First-principles data

Within DFT-PBEsol, ScGaK2O4 (space group P2/m) (remark: without LO-TO splitting) is found to have an ω_max(Γ) of 552 1/cm.

BiPtAlO6 (space group P-31c) was studied in DFT-r2SCAN (remark: without LO-TO splitting), where its ω_max(Γ) equals 639 1/cm.

monoclinic RbH2PO4 (space group P21/c) was studied in DFT-r2SCAN (remark: has imaginary modes; without LO-TO splitting), where its ω_max(Γ) equals 2828 1/cm.

Within r²SCAN+D3(BJ), Al2S2ClBr (space group Cm) (+1.2% biaxial strain in the (010) plane) (remark: without LO-TO splitting) is found to have an ω_max(Γ) of 567 1/cm.

Within DFT-PBEsol, Ta2CrFe (space group Fm-3m) (+1% biaxial strain in the (001) plane) (remark: without LO-TO splitting) is found to have an ω_max(Γ) of 293 1/cm.

Measurements on unstrained GeO2 (rutile, P42/mnm) find a highest zone-centre phonon of 870 cm⁻¹ (single crystal, B2g, Raman). alpha-PbO2-type GeO2 (space group Pbcn) (biaxial ε_∥ = +1.5%, (001) plane) was studied in DFT-PBEsol (remark: without LO-TO splitting), where its ω_max(Γ) equals 756 1/cm.

Within PET-MAD-S 1.6+D3(BJ) (machine-learned potential), Na2K2PoS (space group P4/nmm) (remark: without LO-TO splitting) is found to have an ω_max(Γ) of 252 1/cm.

Within r²SCAN+rVV10, AuF2 (space group Cmce) (remark: without LO-TO splitting) is found to have an ω_max(Γ) of 470 1/cm.